| crystal | space group | theory | result |
|---|---|---|---|
| BaRhSi | Pnma | DFT-r2SCAN | LSPR quality factor −ε′/ε″ (λ = 633 nm) 0.00; reflectance R at λ = 633 nm 42 %; T_vis (daylight, 10 nm thick film) 43 %; 633 nm reflectivity contrast between light polarizations 23 points; avg. imaginary dielectric constant from band-to-band transitions (800–2500 nm) 20.4; volume-normalized absorption cross-section of a small spherical particle in water, averaged over λ = 700–1350 nm 6.8 μm² per μm³ |
| orthorhombic PdSe2 | Pbca | r2SCAN+rVV10 | LSPR quality factor −ε′/ε″ (λ = 633 nm) 0.00; reflectance R at λ = 633 nm 47 %; T_vis (daylight, 10 nm thick film) 30 %; 633 nm reflectivity contrast between light polarizations 7 points; avg. imaginary dielectric constant from band-to-band transitions (800–2500 nm) 4.4; volume-normalized absorption cross-section of a small spherical particle in water, averaged over λ = 700–1350 nm 1.9 μm² per μm³ |
| tetragonal PtTeI | P4₂/mmc, #131 | r2SCAN+rVV10 | LSPR quality factor −ε′/ε″ (λ = 633 nm) 0.00 |
| monoclinic TlIr₂O₄ | P2/m, #10 | DFT-r2SCAN | LSPR quality factor −ε′/ε″ (λ = 633 nm) 0.00; reflectance R at λ = 633 nm 16 %; T_vis (daylight, 10 nm thick film) 76 % |